## monoclinic InGaPAs (space group Cm, monoclinic), +2% uniaxial deformation along [001]
PBEsol results
elastic strain energy: 2.695 meV/atom
uniaxial normal stress (compression negative): 1.846 GPa

## orthorhombic Si2CN4 (space group Aea2, orthorhombic), -1% (001) biaxial strain
r2SCAN results
elastic strain energy: 3.288 meV/atom
mean biaxial stress (tension positive): -3.843 GPa

## Mn2B2Si (space group Cmmm), -2.4% biaxial strain in the (001) plane, other dimensions held
PET-OMat-S (machine-learned potential) results
elastic strain energy: 21.47 meV/atom
mean biaxial stress (tension positive): -17.25 GPa

## NaTaOCl4 (space group C2), -0.8% biaxial strain in the (100) plane
rVV10 results
elastic strain energy: 1.173 meV/atom
mean biaxial stress (tension positive): -1.158 GPa

## rhombohedral BTO (space group R3m, rhombohedral), +0.8% (0001) biaxial strain
PBEsol results
elastic strain energy: 1.638 meV/atom
mean biaxial stress (tension positive): 2.524 GPa

## rhombohedral CsCuF6 (space group R-3, rhombohedral), +0.5% (10-10) biaxial strain
r2SCAN results
elastic strain energy: 0.086 meV/atom
mean biaxial stress (tension positive): 0.199 GPa

## arsenopyrite-type iridium pernitride, +0.75% uniaxial deformation along [100]
B3LYP+SOC results
elastic strain energy: 1.145 meV/atom
uniaxial normal stress (compression negative): 5.231 GPa

## beta-molybdenum disilicide (space group P6_222, hexagonal), -3% uniaxial deformation along [0001]
SOGGA11 results
elastic strain energy: 12.69 meV/atom
uniaxial normal stress (compression negative): -10.15 GPa

## NbCu7 (space group Fm-3m), -1.6% biaxial strain in the (001) plane
SevenNet-0 (machine-learned potential) results
elastic strain energy: 1.652 meV/atom
mean biaxial stress (tension positive): -1.340 GPa

## AgZnGaSe3 (space group Cm), +1.5% uniaxial strain along [010]
r2SCAN results
elastic strain energy: 1.054 meV/atom
uniaxial normal stress (compression negative): 0.918 GPa

## orthorhombic Zr2Co2Li (space group Immm, orthorhombic), -2% uniaxial deformation along [010]
r2SCAN results
elastic strain energy: 2.828 meV/atom
uniaxial normal stress (compression negative): -2.709 GPa

## wurtzite indium nitride, +3% [1-100]/[0001] shear strain
PET-OMat-S (machine-learned potential) results
elastic strain energy: 2.337 meV/atom
shearing stress: 1.522 GPa

## orthorhombic In3GaAs2Sb2 (space group Pmm2, orthorhombic), +3% (001) biaxial strain
PBEsol results
elastic strain energy: 10.58 meV/atom
mean biaxial stress (tension positive): 1.810 GPa

## trigonal GaAl3N3As (space group P3m1, trigonal), -2.4% (0001) biaxial strain, out-of-plane dimension fixed
PET-OMAD-S (machine-learned potential) results
elastic strain energy: 13.11 meV/atom
mean biaxial stress (tension positive): -6.595 GPa

## tetragonal CsKRb2Li4Te4 (space group I4mm, tetragonal), -0.75% (001) biaxial strain
r2SCAN results
elastic strain energy: 0.397 meV/atom
mean biaxial stress (tension positive): -0.259 GPa

## rhombohedral Ti3Mo2Si2C7 (space group R3m, rhombohedral), -2.25% (0001) biaxial strain
PBEsol results
elastic strain energy: 12.35 meV/atom
mean biaxial stress (tension positive): -7.662 GPa

## tetragonal K2Ba2BiSb (space group P-4m2, tetragonal), -1.5% (100) biaxial strain
r2SCAN results
elastic strain energy: 2.344 meV/atom
mean biaxial stress (tension positive): -0.530 GPa

## monoclinic HfSe3 (hafnium triselenide) (space group P2_1/m, monoclinic), +0.75% uniaxial deformation along [010]
r2SCAN+D3(BJ) results
elastic strain energy: 0.534 meV/atom
uniaxial normal stress (compression negative): 1.009 GPa

## BeHg3TeS3 (space group R3m), -2.4% uniaxial strain along [1-100], other dimensions held
mBEEF results
elastic strain energy: 3.439 meV/atom
uniaxial normal stress (compression negative): -1.777 GPa

## triclinic TeSe3O (space group P1, triclinic), +4.5% axial strain along [010] at fixed cross-section
PET-OMAD-S (machine-learned potential) results
elastic strain energy: 4.132 meV/atom
uniaxial normal stress (compression negative): 1.012 GPa

## trigonal ordered Cd0.5Mg0.5Se (space group P3m1, trigonal), +1.2% [11-20]/[1-100] shear strain
PET-OMat-S+D3(BJ) (machine-learned potential) results
elastic strain energy: 0.157 meV/atom
shearing stress: 0.160 GPa

## hexagonal CaZnOS (calcium zinc oxysulfide) (space group P6_3mc, hexagonal), -0.75% uniaxial deformation along [11-20]
SCAN+rVV10 results
elastic strain energy: 0.230 meV/atom
uniaxial normal stress (compression negative): -0.825 GPa

## trigonal Cs3F2Br (space group P-3m1, trigonal), -4.5% (10-10) biaxial strain
PBEsol results
elastic strain energy: 11.73 meV/atom
mean biaxial stress (tension positive): -1.348 GPa

## LaYCo (space group Immm), +1.6% uniaxial strain along [100]
PET-OMat-S (machine-learned potential) results
elastic strain energy: 1.364 meV/atom
uniaxial normal stress (compression negative): 1.013 GPa

## trigonal SrRu2O6 (space group P-31m, trigonal), +1.5% [1-100]/[0001] shear strain
PBEsol results
elastic strain energy: 0.360 meV/atom
shearing stress: 0.572 GPa

## orthorhombic Mn13Fe3 (space group Amm2, orthorhombic), -2.4% (100) biaxial strain
MEAM (force field) results
elastic strain energy: 5.961 meV/atom
mean biaxial stress (tension positive): -3.426 GPa

## Sn3P4 (space group P-43m), -0.8% biaxial strain in the (111) plane
PET-OMAD-S+D3(BJ) (machine-learned potential) results
elastic strain energy: 0.951 meV/atom
mean biaxial stress (tension positive): -0.832 GPa

## wurtzite-derived Zn2PN3, +2% uniaxial deformation along [100]
LDA results
elastic strain energy: 3.553 meV/atom
uniaxial normal stress (compression negative): 5.516 GPa

## monoclinic LiLu2NbO6 (space group P2_1/c, monoclinic), +1.6% (010) biaxial strain
PBEsol results
elastic strain energy: 2.889 meV/atom
mean biaxial stress (tension positive): 2.485 GPa

## rhombohedral Mg2AlBiO6 (space group R3, rhombohedral), +1.6% (0001) biaxial strain, out-of-plane dimension fixed
MACE-MPA-0 (machine-learned potential) results
elastic strain energy: 6.893 meV/atom
mean biaxial stress (tension positive): 6.013 GPa

## orthorhombic Hf3InP (space group Cmcm, orthorhombic), +0.8% uniaxial deformation along [010]
MACE-MPA-0 (machine-learned potential) results
elastic strain energy: 0.217 meV/atom
uniaxial normal stress (compression negative): 0.415 GPa

## tetragonal Cu5Zn2Ga (space group I4/mmm, tetragonal), +1.2% uniaxial deformation along [110]
MACE-MPA-0 (machine-learned potential) results
elastic strain energy: 0.396 meV/atom
uniaxial normal stress (compression negative): 0.783 GPa